Calculated properties

Within PET-OMat-S (machine-learned potential), tetragonal Co4Fe [I4/m] is found to have a cell volume V (10 atoms) of 112.0 Å³.
orthorhombic Zn3LaSi [Fmm2] was studied in N12, where its volume of the unit cell (Z = 4) equals 363.8 Å³.